Computed values

tetragonal Ga4ZnSr2Ge3 [P-4m2] by r²SCAN → C11 78.6 GPa, C12 60.7 GPa, C13 34.6 GPa, C33 104 GPa, C44 37.7 GPa, C66 24.4 GPa
triclinic C13H12ClNO2 [P-1] by r2SCAN+rVV10 → C44 4.0 GPa, C55 6.8 GPa, C66 5.9 GPa, C14 -0.2 GPa, C15 -3.0 GPa, C16 2.7 GPa
orthorhombic Zn4CuPdLa2 [Amm2] by r²SCAN → C11 95.4 GPa, C12 80.7 GPa, C13 41.6 GPa, C22 124 GPa, C23 60.9 GPa, C33 118 GPa
trigonal NbFe2Ba3O9 [P-3m1] by r2SCAN+U → C11 288 GPa, C12 105 GPa, C13 83.1 GPa, C33 306 GPa, C44 75.7 GPa, C14 26.9 GPa
orthorhombic AlZnCaSr [Amm2] by r²SCAN → C44 19.8 GPa, C55 11.2 GPa, C66 21.6 GPa
orthorhombic Zn6MgLa5 [Immm] by r²SCAN → C11 73.6 GPa, C12 33.2 GPa, C13 21.6 GPa, C22 70.7 GPa, C23 41.0 GPa, C33 69.4 GPa
monoclinic IrCoCa2O6 [P21/c] by r2SCAN+U → C11 222 GPa, C12 115 GPa, C13 105 GPa, C22 234 GPa, C23 115 GPa, C33 237 GPa
monoclinic Al14Ca11O32 [C2] by r²SCAN → C11 161 GPa, C12 64.7 GPa, C13 68.3 GPa, C22 173 GPa, C23 58.9 GPa, C33 165 GPa
orthorhombic PtY4S2 [Cmcm] by r²SCAN → C11 152 GPa, C12 66.2 GPa, C13 42.7 GPa, C22 122 GPa, C23 53.0 GPa, C33 144 GPa
rhombohedral Hf3Y5N8 [R-3m] by r²SCAN → C11 409 GPa, C12 104 GPa, C13 113 GPa, C33 407 GPa, C44 160 GPa, C14 -10.1 GPa
monoclinic Y2S3 [P21/m] by r²SCAN → C46 2.5 GPa
orthorhombic V5P2N [Pbam] by r²SCAN → C44 192 GPa, C55 162 GPa, C66 95.4 GPa
cubic CrAg3Se4 [P-43m] by r2SCAN+rVV10 → C11 38.3 GPa, C12 14.3 GPa, C44 1.7 GPa
triclinic InCoF6 [P-1] by r2SCAN+U → C45 -2.2 GPa, C46 6.3 GPa, C56 -24.6 GPa
orthorhombic PdBiAgS3 [P212121] by r²SCAN → C44 14.6 GPa, C55 16.1 GPa, C66 21.3 GPa
tetragonal Nb2Ta5 [I4/mmm] by r²SCAN → C11 268 GPa, C12 157 GPa, C13 158 GPa, C33 272 GPa, C44 42.6 GPa, C66 56.7 GPa
orthorhombic Cu2YSi [Cmcm] by r²SCAN → C44 15.1 GPa, C55 85.3 GPa, C66 44.4 GPa
Bi12GeO20 [I23] by r²SCAN → C11 129 GPa, C12 29.7 GPa, C44 25.3 GPa [experiment: C11 = 128.48 GPa (single crystal, 300 K), C12 = 30.5 GPa (point group 23, single crystal), C44 = 25.5 GPa (single crystal, constant electric field)]
Lu2Ru2O7 [Fd-3m] by r²SCAN → C11 359 GPa, C12 145 GPa, C44 94.0 GPa
Zr6ON [R-3] by r²SCAN → C15 -1.3 GPa
tetragonal Co2LaAs2 [I4/mmm] by r²SCAN → C11 220 GPa, C12 52.9 GPa, C13 81.1 GPa, C33 97.2 GPa, C44 75.6 GPa, C66 67.5 GPa
monoclinic CoNa4O3 [Cc] by r2SCAN+U → C11 75.2 GPa, C12 42.2 GPa, C13 35.3 GPa, C22 96.6 GPa, C23 33.6 GPa, C33 76.1 GPa
VW4Mo4 [Fmmm] by r²SCAN → C11 458 GPa, C12 176 GPa, C13 223 GPa, C22 510 GPa, C23 177 GPa, C33 463 GPa
triclinic Cr2InMnO6 [P1] by r2SCAN+U → C11 342 GPa, C12 167 GPa, C13 144 GPa, C22 332 GPa, C23 138 GPa, C33 277 GPa